Calculated properties

CaLa2Ru (C2/m) was studied in DFT (r2SCAN), where its convex hull distance ΔE_hull equals 34 meV per atom, its atomisation energy per atom equals 4.27 eV/atom and its mass density equals 5.39 g/cm³.